DFT (r2SCAN) predicts that OsW4 (space group I4/m) has a net magnetic moment per formula unit of 0.00 μB.
r2SCAN+U gives FeNa6Cl8 (space group Fm-3m) a total spin moment of 0.00 μB per formula unit.
DFT (r2SCAN) gives Ti2ZrO6 (space group P1) a total spin moment per formula unit of 0.00 μB.
DFT (r2SCAN) gives PdAg (space group R-3m) a net moment of 0.00 μB per formula unit.
DFT (r2SCAN) gives L21 AlAu2Mn a net magnetic moment of 4.07 μB/formula unit.
r2SCAN+rVV10 gives HfF3 (space group P63/mcm) a net moment per formula unit of 0.00 μB.
DFT (r2SCAN) predicts that Pr4O5Se (space group Cm) (remark: 4f moments left out) has a total magnetic moment per formula unit of 0.00 μB.
DFT (r2SCAN) predicts that BiGa4Sb3 (space group I-42m) has a net moment of 0.00 μB per formula unit.
r2SCAN+U predicts that SrMgFeP2O8 (space group P-1) has a net magnetic moment of 0.00 μB/formula unit.
r2SCAN+rVV10 predicts that Sr2AsI (space group R-3m) has a net magnetic moment of 0.00 μB per formula unit.
hybrid DFT (HSE06) predicts that Co9AgSn2 (space group P-3m1) (remark: another spin order may be lower) has a total spin moment per formula unit of 16.49 μB.
DFT (r2SCAN) gives CuAg3Co2 (space group P2/m) (remark: another spin order may be lower) a magnetic moment of 3.63 μB/formula unit.